DFT results

According to r2SCAN, NaLi2TiF8 in P2/m has a mean Bader basin volume (Na) of 8.4 Å³, a mean Bader basin volume (Li) of 3.0 Å³, a mean Bader basin volume (Ti) of 6.4 Å³ and a mean Bader basin volume (F) of 14.8 Å³. At the r2SCAN level, Ba2YAlO5 in P21/c shows a mean Bader basin volume (Ba) of 24.0 Å³, a mean Bader basin volume (Y) of 12.2 Å³, a mean Bader basin volume (Al) of 3.6 Å³ and a mean Bader basin volume (O) of 16.2 Å³. According to r2SCAN, Zr9Mo4O3 in P63/mmc has a mean Bader basin volume (Zr) of 17.3 Å³, a mean Bader basin volume (Mo) of 22.0 Å³ and a mean Bader basin volume (O) of 10.7 Å³. At the r2SCAN level, Sr3Rh2Zn3 in Pnma shows a mean Bader basin volume (Sr) of 20.8 Å³, a mean Bader basin volume (Rh) of 28.8 Å³ and a mean Bader basin volume (Zn) of 23.7 Å³. According to r²SCAN+rVV10, CaInGaBi in Pmmm has a mean Bader basin volume (Ca) of 14.4 Å³, a mean Bader basin volume (In) of 27.6 Å³, a mean Bader basin volume (Ga) of 25.4 Å³ and a mean Bader basin volume (Bi) of 35.2 Å³. At the r2SCAN level, RhNb3Se6 in P6322 shows a mean Bader basin volume (Rh) of 15.6 Å³, a mean Bader basin volume (Nb) of 14.4 Å³ and a mean Bader basin volume (Se) of 23.4 Å³. According to r2SCAN, Ca5Pd2Pt in I4/mcm has a mean Bader basin volume (Ca) of 16.1 Å³, a mean Bader basin volume (Pd) of 35.2 Å³ and a mean Bader basin volume (Pt) of 52.0 Å³. According to r2SCAN, SrCaYBiO6 in P222 has a mean Bader basin volume (Sr) of 17.2 Å³, a mean Bader basin volume (Ca) of 12.9 Å³, a mean Bader basin volume (Y) of 12.0 Å³, a mean Bader basin volume (Bi) of 12.1 Å³ and a mean Bader basin volume (O) of 15.2 Å³. According to r2SCAN, Y2CuZn16 in R3m has a mean Bader basin volume (Y) of 16.3 Å³, a mean Bader basin volume (Cu) of 14.7 Å³ and a mean Bader basin volume (Zn) of 15.2 Å³. At the r2SCAN level, Ba2Au4GaSi3 in P-4m2 shows a mean Bader basin volume (Ba) of 24.1 Å³, a mean Bader basin volume (Au) of 24.8 Å³, a mean Bader basin volume (Ga) of 16.3 Å³ and a mean Bader basin volume (Si) of 17.4 Å³. At the r²SCAN+rVV10 level, Sr3Au4Sb2 in C2/m shows a mean Bader basin volume (Sr) of 19.1 Å³, a mean Bader basin volume (Au) of 29.3 Å³ and a mean Bader basin volume (Sb) of 32.8 Å³. At the r2SCAN level, CaAu in Cmcm shows a mean Bader basin volume (Ca) of 14.7 Å³ and a mean Bader basin volume (Au) of 35.7 Å³. At the r²SCAN+U level, PbCuF4 in I4/mcm shows a mean Bader basin volume (Pb) of 19.9 Å³, a mean Bader basin volume (Cu) of 11.0 Å³ and a mean Bader basin volume (F) of 14.2 Å³. At the r2SCAN level, Sc4MgCo3 in P4/mmm shows a mean Bader basin volume (Sc) of 12.2 Å³, a mean Bader basin volume (Mg) of 22.4 Å³ and a mean Bader basin volume (Co) of 23.4 Å³. At the r2SCAN level, Hf4AuGa3 in Pmm2 shows a mean Bader basin volume (Hf) of 15.7 Å³, a mean Bader basin volume (Au) of 26.1 Å³ and a mean Bader basin volume (Ga) of 20.9 Å³. At the r2SCAN level, CaNi2Cu in R-3m shows a mean Bader basin volume (Ca) of 12.6 Å³, a mean Bader basin volume (Ni) of 15.5 Å³ and a mean Bader basin volume (Cu) of 14.5 Å³. According to r2SCAN, C15 ZrFe2 has a mean Bader basin volume (Zr) of 14.6 Å³ and a mean Bader basin volume (Fe) of 15.1 Å³. At the r2SCAN level, Ni3Al7 in Im-3m shows a mean Bader basin volume (Ni) of 26.5 Å³ and a mean Bader basin volume (Al) of 9.1 Å³. According to r2SCAN, ordered CaPd2Ge1.5Si0.5 in P-4m2 has a mean Bader basin volume (Ca) of 13.8 Å³, a mean Bader basin volume (Pd) of 21.2 Å³, a mean Bader basin volume (Ge) of 18.4 Å³ and a mean Bader basin volume (Si) of 16.5 Å³. At the r2SCAN level, Sr2GaAlS5 in Cmc21 shows a mean Bader basin volume (Sr) of 18.4 Å³, a mean Bader basin volume (Ga) of 12.0 Å³, a mean Bader basin volume (Al) of 5.5 Å³ and a mean Bader basin volume (S) of 29.1 Å³. According to r2SCAN, ScVB4 in P6/mmm has a mean Bader basin volume (Sc) of 9.2 Å³, a mean Bader basin volume (V) of 8.2 Å³ and a mean Bader basin volume (B) of 8.8 Å³. According to r2SCAN, Pt6ZnGa in P4/mmm has a mean Bader basin volume (Pt) of 16.5 Å³, a mean Bader basin volume (Zn) of 9.7 Å³ and a mean Bader basin volume (Ga) of 10.2 Å³. According to r2SCAN, LaRuZn11 in C2/m has a mean Bader basin volume (La) of 21.7 Å³, a mean Bader basin volume (Ru) of 18.5 Å³ and a mean Bader basin volume (Zn) of 15.0 Å³. According to r2SCAN, ordered LaAu2Ge0.5Si1.5 in P-4m2 has a mean Bader basin volume (La) of 21.6 Å³, a mean Bader basin volume (Au) of 23.5 Å³, a mean Bader basin volume (Ge) of 16.9 Å³ and a mean Bader basin volume (Si) of 15.6 Å³.